tetragonal BaRuSnP [P4/nmm] by r2SCAN+rVV10 => mass per unit volume 6.40 g/cm3
monoclinic SiTeS [P21/c] by r2SCAN+D4 => mass per unit volume 3.51 g/cm3, ΔE vs. competing phases 26 meV atom⁻¹
orthorhombic Sr3Hf2O7 [Ccce] by r2SCAN => mass per unit volume 6.96 g/cm3
a-Hf-Si-O-N (cation ratio Hf:Si = 57:43, N/(N+O) = 0.12) by r2SCAN+rVV10 (remark: a learned potential made the glass) => dens. 6.57 g/cm3
triclinic ZrMo2O5 [P1] by r2SCAN => mass per unit volume 6.35 g/cm3, ΔE vs. competing phases 105 meV atom⁻¹, atomization energy per atom 6.38 eV per atom, Fermi-level density of states 0.13 per eV per atom
orthorhombic ferric molybdate [Pbcn] by r2SCAN+U => mass per unit volume 3.49 g/cm3
amorphous Fe62B26Ti12 by r2SCAN (remark: a learned potential made the glass) => dens. 6.76 g/cm3
monoclinic Sr8Ag2Zn [C2/m] by r2SCAN => mass per unit volume 3.67 g/cm3
Ag2CdZrO4 [I-4] by r2SCAN => mass per unit volume 6.093 g/cm3, nearest-neighbor distance averaged over all atoms 2.095 Å, a-axis length 5.152 Å, cell parameter along the c axis 9.924 Å, mean Ag-site bond distance (CN = 4) 2.353 Å
a-Ga-In-Zn-O (cation ratio Ga:In:Zn = 41:32:27) by r2SCAN+rVV10 (remark: a learned potential made the glass) => dens. 5.81 g/cm3
orthorhombic FeCo3Ni4 [Immm] by r2SCAN => mass per unit volume 9.006 g/cm3, nearest-neighbor distance averaged over all atoms 2.450 Å, a-axis length 3.485 Å, unit cell dimension b 3.558 Å, cell parameter along the c axis 13.90 Å, mean Co-site bond distance (CN = 12) 2.483 Å
monoclinic Dy4Te3S4 [C2/m] by r2SCAN => mass per unit volume 6.33 g/cm3, ΔE vs. competing phases -1 meV atom⁻¹